First-principles data

DFT (r2SCAN) run on ScZr2Nb (space group No. 123) (remark: metallic, and in good metals electrons carry most of the heat) finished: bulk/shear modulus ratio = 2.95, longitudinal sound velocity = 4.54 km/s, S-wave velocity VS = 2.19 km/s, average elastic wave velocity vm = 2.47 km/s, Debye temperature TD = 261 K, amorphous limit of the lattice thermal conductivity = 0.63 W m-1 K-1
an independent-particle absorption spectrum (r²SCAN, shifted to HSE06's gap) run on Tl4MgNb2O8 (space group C2/m) finished: calculated blueshift of the optical absorption onset from the electronic band gap = 0.33 eV, birefringence Δn at 589 nm = 0.025, real part of the complex refractive index at 589 nm = 2.19
DFT (r2SCAN) run on Pt2Ag8Au (space group No. 12) finished: density of states at the Fermi level with spin-orbit coupling = 0.31 per eV per atom
HSE06+SOC run on AgCd2GaTe4 (space group No. 121) finished: intrinsic a-axis conductivity per unit relaxation time (σa/τ) at T = 600 K = 3e-05 ×10¹⁸ per Ω m s, intrinsic a-axis conductivity per unit relaxation time (σa/τ) at T = 900 K = 0.0026 ×10¹⁸ per Ω m s, intrinsic σ/τ along c at 600 K = 3.1e-05 ×10¹⁸ per Ω m s, intrinsic σ/τ along c at 900 K = 0.0026 ×10¹⁸ per Ω m s
r²SCAN+U run on In2AlMoO6 (space group No. 146) finished: single-axis rms displacement u_rms (In, 298 K) = 0.062 Å, single-axis rms displacement u_rms (Al, 298 K) = 0.062 Å, single-axis rms displacement u_rms (Mo, 298 K) = 0.054 Å, single-axis rms displacement u_rms (O, 298 K) = 0.070 Å
DFT (r2SCAN) run on MgRu2O6 (space group No. 150) finished: g(EF) = 0.075 per eV per atom
DFT (r2SCAN) run on ZrNi4P2 (space group No. 136) finished: compression modulus = 212 GPa
r²SCAN+U run on LaCuZnFeO6 (space group No. 7) finished: second-order elastic constant C11 = 288 GPa, second-order elastic constant C12 = 116 GPa, second-order elastic constant C13 = 111 GPa, second-order elastic constant C22 = 272 GPa, second-order elastic constant C23 = 93.6 GPa, second-order elastic constant C33 = 116 GPa
DFT (r2SCAN) run on ordered PbZr0.8Ti0.2O3 (space group No. 8) finished: energy above the convex hull = 34 meV per atom, cohesive energy = 6.04 eV/atom, calculated density = 7.80 g cm⁻³, formation energy with SOC = -2.609 eV/atom
DFT (r2SCAN) run on CoNi (space group I41/amd) finished: 3d-projected local density of states at the Fermi level per eV per cobalt atom = 0.66, 3d-projected local density of states at the Fermi level per eV per nickel atom = 0.68
DFT (r2SCAN) run on Rh2TiGa (space group No. 139) finished: mean Bader charge on rhodium atoms = -0.94 e, mean Bader charge on titanium atoms = 1.53 e, mean Bader charge on gallium atoms = 0.35 e
DFT (r2SCAN) run on ZrRu6Al5 (space group No. 71) finished: second-order elastic constant C11 = 351 GPa, second-order elastic constant C12 = 152 GPa, second-order elastic constant C13 = 130 GPa, second-order elastic constant C22 = 347 GPa, second-order elastic constant C23 = 150 GPa, second-order elastic constant C33 = 361 GPa
DFT (r2SCAN) run on Hf3CuSi3 (space group No. 12) finished: V/N = 16.1 A^3/atom
DFT (r2SCAN) run on trinickel phosphide (space group No. 63) finished: mean phonon frequency ⟨ω⟩ for Ni atoms = 200 1/cm, mean phonon frequency ⟨ω⟩ for P atoms = 345 1/cm
DFT (r2SCAN) run on BaCa2LaIn4 (space group R-3m) finished: main component Vzz of the EFG tensor at Ba = 0.86 ×10²¹ V/m², quadrupole asymmetry parameter for barium = 0.00, size of the Ba NMR quadrupolar coupling CQ = 4.91 MHz, frequency of the uppermost Ba NQR line = 2.45 MHz, main component Vzz of the EFG tensor at Ca = 0.75 ×10²¹ V/m², quadrupole asymmetry parameter for calcium = 0.00
DFT (r2SCAN) run on Zr2O (space group No. 149) finished: product of resistivity and electron mean free path along the least favourable axis = 62.2 ×10⁻¹⁶ Ω m²
r²SCAN+rVV10 run on HgGa2Se2 (space group R-3m), (0001) surface, ending in Hg over Se, from the bulk band edges finished: surface EA = 4.12 eV
DFT (r2SCAN) run on ThCr2Si2-type TbIr2Si2 finished: C_abs/V of a small sphere in water (400–700 nm) = 18 μm²/μm³, C_abs/V of a small sphere in water (700–1350 nm) = 5.3 μm²/μm³
DFT (r2SCAN) run on Y6O5F8 (space group No. 18) finished: energy above the convex hull = 13 meV per atom, cohesive energy = 6.68 eV/atom, calculated density = 5.11 g cm⁻³
DFT (r2SCAN) run on LaRhCuZn (11-20) surface (space group No. 160), 6.4 Å thin film finished: average nearest-neighbor distance = 2.502 Å, film thickness t from the outermost nuclear positions = 4.485 Å, shortest interatomic distance d_min = 2.452 Å
DFT (r2SCAN) run on KBeVSe3 (space group Cmcm) finished: conduction-band effective mass = 1.50 mₑ
DFT (r2SCAN) run on Ir contact on β-Ga2O3(010) finished: interfacial energy σ = 2.86 J m⁻²
DFT (r2SCAN) run on IrPd3Al4 (space group No. 123) finished: shear modulus G = 67.3 GPa, elastic modulus = 180 GPa, Poisson's ratio (μ) = 0.34, calculated density = 9.18 g cm⁻³, bulk modulus of elasticity = 187 GPa, elastic anisotropy (universal index) = 2.2
r²SCAN+rVV10 run on Cs4AgAuBr2 (space group I4/mmm) finished: energy separation ΔE to the next valence band = 1.31 eV